Calculated properties

| crystal | space group | method | result |
|---|---|---|---|
| Ac1 Pu1 Te2 | R-3m | r2SCAN+rVV10 | energy above hull (E_hull) 0.0 meV/atom; cohesive energy per atom 4.76 eV per atom; total density of states (TDOS) at EF 0.64 per eV per atom; band-structure Sommerfeld coefficient γ_band 6.00 mJ/(mol K²); theoretical density 8.78 g/cm3; formation energy with SOC -1.558 eV per atom |
| Ca3Co2Ge4 | C2/m | r2SCAN | energy above hull (E_hull) 61 meV/atom; cohesive energy per atom 3.97 eV per atom; total density of states (TDOS) at EF 0.46 per eV per atom; band-structure Sommerfeld coefficient γ_band 9.81 mJ/(mol K²); theoretical density 4.95 g/cm3 |
| Er1 Hg2 | P6/mmm | r2SCAN | energy above hull (E_hull) 20 meV/atom; total density of states (TDOS) at EF 0.49 per eV per atom; band-structure Sommerfeld coefficient γ_band 3.48 mJ/(mol K²); theoretical density 13.58 g/cm3; total moment (4f moments not included) 0.20 μB per formula unit; formation energy with SOC -0.490 eV per atom |
| Ba2 Mn3 O2 Sb2 | I4/mmm | r2SCAN | energy above hull (E_hull) 9 meV/atom; cohesive energy per atom 4.22 eV per atom; total density of states (TDOS) at EF 0.16 per eV per atom; band-structure Sommerfeld coefficient γ_band 3.42 mJ/(mol K²); theoretical density 6.02 g/cm3; formation energy with SOC -1.495 eV per atom |
| Mo1 W3 | Immm | r2SCAN | energy above hull (E_hull) 2 meV/atom; cohesive energy per atom 7.39 eV per atom; total density of states (TDOS) at EF 0.40 per eV per atom; band-structure Sommerfeld coefficient γ_band 3.80 mJ/(mol K²); theoretical density 16.97 g/cm3; formation energy with SOC 0.005 eV per atom |
| Au6 Mg1 Sc2 | C2/m | r2SCAN | energy above hull (E_hull) 55 meV/atom; cohesive energy per atom 4.05 eV per atom; total density of states (TDOS) at EF 0.44 per eV per atom; band-structure Sommerfeld coefficient γ_band 9.36 mJ/(mol K²); theoretical density 13.12 g/cm3; formation energy with SOC -0.701 eV per atom |
| Au4 In1 La2 Si3 | P-4m2 | r2SCAN | energy above hull (E_hull) 24 meV/atom; cohesive energy per atom 4.47 eV per atom; total density of states (TDOS) at EF 0.33 per eV per atom; band-structure Sommerfeld coefficient γ_band 7.9 mJ/(mol K²); theoretical density 10.13 g/cm3; formation energy with SOC -0.703 eV per atom |
| Fe1 Ni2 Zn1 | I4/mmm | r2SCAN | energy above hull (E_hull) 13 meV/atom; cohesive energy per atom 4.03 eV per atom; total density of states (TDOS) at EF 0.29 per eV per atom; band-structure Sommerfeld coefficient γ_band 2.76 mJ/(mol K²); theoretical density 8.65 g/cm3 |